Task: estimate the GGA-PBEsol result for MgH4O2Br2 (space group C2/m).
Answer: unit cell volume (Z = 2) 280.0 Å³

Task: estimate the GGA-PBE result for Ga2In2PSb3 (space group R3m).
Answer: cell volume (hexagonal axes) 747.9 Å³ and number of formula units Z 3

Q: What does r²SCAN give for TiRuIrAl (space group P4mm)?
A: The volume of the unit cell is 56.02 Å³ and the number of formula units Z is 1.

Q: What does rVV10 give for Hf<sub>3</sub>VS<sub>4</sub>Se<sub>4</sub> (space group Pm)?
A: The unit cell volume (Z = 1) is 275.6 Å³.

Task: estimate the SCAN+rVV10 result for ZrIn2Al (space group I4/mmm).
Answer: unit cell volume (8 atoms) 162.2 Å³ and volume per atom 20.27 Å³

Task: estimate the PET-OMat-S (machine-learned potential) result for WN (space group Fm-3m).
Answer: unit cell volume (8 atoms) 83.74 Å³ and volume per atom 10.47 Å³

Q: What does SevenNet-l3i5 (machine-learned potential) give for CsRbScAgF<sub>6</sub> (space group R3)?
A: The unit cell volume (hexagonal axes, 30 atoms) is 557.5 Å³.

Q: What does SevenNet-l3i5 (machine-learned potential) give for Sc<sub>2</sub>O<sub>2</sub>Se (space group P-3m1)?
A: The volume of the conventional unit cell is 73.97 Å³ and the number of atoms in the cell is 5.

Q: What does r2SCAN+U+rVV10 give for CuAsF<sub>5</sub> (space group C2/c)?
A: The unit cell volume (28 atoms) is 361.8 Å³.

Task: estimate the r2SCAN+rVV10 result for FrMgSbTe<sub>3</sub> (space group P2<sub>1</sub>/m).
Answer: unit cell volume 477.4 Å³ and number of atoms in the cell 12

Task: estimate the r²SCAN result for RbTaO3 (space group P4mm).
Answer: unit cell volume 81.05 Å³, number of atoms in the cell 5 and volume per atom 16.21 Å³

Task: estimate the GGA-PBEsol result for NaSbSe<sub>2</sub> (space group C2/c).
Answer: cell volume V (Z = 4) 409.9 Å³

Q: What does r²SCAN give for La<sub>2</sub>YFe<sub>9</sub> (space group R-3m)?
A: The cell volume (hexagonal axes, Z = 3) is 591.1 Å³.

Q: What does r2SCAN+rVV10 give for Cs3Sc2As3 (space group P21/m)?
A: The cell volume V is 574.6 Å³, the number of formula units Z is 2 and the volume per atom is 35.91 Å³.

Q: What does r2SCANh give for CrN<sub>2</sub> (space group P6<sub>3</sub>/mmc)?
A: The conventional cell volume is 45.96 Å³ and the number of formula units Z is 2.

Q: What does SevenNet-0 (machine-learned potential) give for RbVSe<sub>2</sub> (space group I-4m2)?
A: The conventional cell volume (Z = 2) is 234.7 Å³.

Task: estimate the MACE-MPA-0 (machine-learned potential) result for BaCa<sub>4</sub>Zn (space group P4/mmm).
Answer: volume of the unit cell (6 atoms) 235.3 Å³ and volume per atom 39.22 Å³

Q: What does MACE-MPA-0 (machine-learned potential) give for RhNiSiGe<sub>3</sub> (space group Cm)?
A: The unit cell volume (Z = 2) is 193.2 Å³.

Task: estimate the r²SCAN result for Sr<sub>4</sub>HgCdSn<sub>2</sub> (space group R-3m).
Answer: unit-cell volume (hexagonal axes, 24 atoms) 787.7 Å³

Task: estimate the r²SCAN result for tetragonal KN3 (space group I4/mcm).
Answer: unit cell volume 261.1 Å³ and number of formula units Z 4

Task: estimate the r²SCAN result for CoNi<sub>9</sub> (space group Cmcm).
Answer: unit-cell volume (40 atoms) 424.8 Å³

Q: What does GGA-PBE give for ZrHfN2 (space group Pmmn)?
A: The unit cell volume (8 atoms) is 95.24 Å³.

Q: What does GGA-PBEsol give for Ru<sub>2</sub>Co (space group C2/c)?
A: The unit cell volume (12 atoms) is 147.2 Å³.

Task: estimate the MACE-MPA-0 (machine-learned potential) result for inverse spinel Mg<sub>2</sub>TiO<sub>4</sub> (space group Imma).
Answer: cell volume 309.2 Å³, number of atoms in the cell 28 and volume per atom 11.04 Å³